Task: estimate the r2SCAN meta-GGA result for cubic Cr<sub>4</sub>ZnCuSe<sub>8</sub> (F-43m).
Answer: unit cell volume (56 atoms) 1144 Å³

Task: estimate the B3LYP result for rhombohedral ZrAl<sub>7</sub>Cu<sub>8</sub>O<sub>16</sub> (R-3m).
Answer: unit cell volume (hexagonal axes) 1037 Å³ and number of atoms in the cell 96

Task: estimate the DFT-LDA result for HfZrN2 (P-3m1).
Answer: unit cell volume 90.94 Å³ and number of formula units Z 2

Q: What does r2SCAN+rVV10 give for hexagonal Cr<sub>2</sub>N<sub>9</sub>H<sub>24</sub>I<sub>3</sub> (P6<sub>3</sub>/mmc)?
A: The unit cell volume is 864.1 Å³, the number of formula units Z is 2 and the volume per atom is 11.37 Å³.

Task: estimate the r2SCAN meta-GGA result for orthorhombic AlGa<sub>4</sub>P<sub>5</sub> (Imm2).
Answer: unit cell volume 406.4 Å³ and number of formula units Z 2

Task: estimate the r2SCAN meta-GGA result for VPd6Sb (P4/mmm).
Answer: cell volume V 123.4 Å³ and number of atoms in the cell 8

Q: What does DFT (PBE) give for orthorhombic HgCd<sub>2</sub>S<sub>3</sub> (Imm2)?
A: The cell volume is 316.8 Å³ and the number of formula units Z is 2.

Task: estimate the DFT (PBEsol) result for vacancy-ordered double perovskite cesium chloroplatinate (Fm-3m).
Answer: volume of the unit cell 1060 Å³ and number of formula units Z 4

Q: What does DFT-LDA give for diamond cubic silicon (Fd-3m)?
A: The conventional cell volume is 159.5 Å³ and the number of atoms in the cell is 8.

Q: What does r2SCAN meta-GGA give for rhombohedral Tm<sub>4</sub>S<sub>3</sub> (R-3m)?
A: The unit cell volume (hexagonal axes, Z = 3) is 456.8 Å³ and the volume per atom is 21.75 Å³.

Task: estimate the HSE06 hybrid DFT result for orthorhombic zinc monoantimonide.
Answer: volume of the conventional unit cell 395.2 Å³ and number of atoms in the cell 16

Task: estimate the r2SCAN+U+rVV10 result for monoclinic AuCu<sub>2</sub>F<sub>8</sub> (C2/m).
Answer: unit cell volume (22 atoms) 284.0 Å³ and volume per atom 12.91 Å³